formula	space group	theory	result
ilmenite-type magnesium metasilicate	-	PBE	unit cell volume (hexagonal axes, Z = 6) 273.6 Å³
YTiRu2	P4/mmm	vdW-DF-cx	unit cell volume (4 atoms) 65.98 Å³; volume per atom 16.50 Å³
LiGeNO	R3m	PBEsol	unit cell volume (hexagonal axes, Z = 3) 128.7 Å³; volume per atom 10.73 Å³
Ni$_{3}$Pt$_{2}$Co$_{3}$Fe$_{8}$	Amm2	EAM (force field)	unit cell volume 371.0 Å³; number of formula units Z 2